Calculated properties

formula & space group & functional & result & measured \\
\hline
trigonal Mg$_2$NiO$_3$ & P-3m1 & r²SCAN+U & energy above the convex hull 12 meV per atom; mass density 4.65 g/cc & - \\
Ca3GaSb3 & Cmce & r²SCAN+rVV10 & energy above the convex hull 16 meV per atom; energy of cohesion 3.56 eV per atom; mass density 4.41 g/cc; E$_{form}$ (SOC) -0.977 eV per atom & - \\
monoclinic C$_{13}$H$_8$Cu$_2$N$_3$O$_4$ & Cc & r²SCAN+rVV10 & energy above the convex hull 252 meV per atom; energy of cohesion 5.30 eV per atom; mass density 2.07 g/cc & - \\
CrSbO4 & P21/c & r²SCAN+U & energy above the convex hull 0.0 meV per atom; mass density 6.06 g/cc; E$_{form}$ (SOC) -1.985 eV per atom & - \\
Zn2SiO5 & Imm2 & r²SCAN & energy above the convex hull 116 meV per atom; energy of cohesion 4.59 eV per atom; mass density 3.66 g/cc & - \\
CsBa2SnS4Cl & P21/c & r²SCAN+rVV10 & energy above the convex hull 0.0 meV per atom; energy of cohesion 4.35 eV per atom; mass density 4.15 g/cc; E$_{form}$ (SOC) -1.865 eV per atom & CsBa2SnS4Cl (β, tetragonal): density 4.438 g/cm³ (calculated from X-ray cell) \\
NiSe4S2Br2 & P-1 & r²SCAN+rVV10 & energy above the convex hull 95 meV per atom; energy of cohesion 2.90 eV per atom; mass density 4.44 g/cc & - \\
monoclinic ClNpO$_4$P & C2/m & r²SCAN+U & energy above the convex hull 0.0 meV per atom; mass density 5.79 g/cc & - \\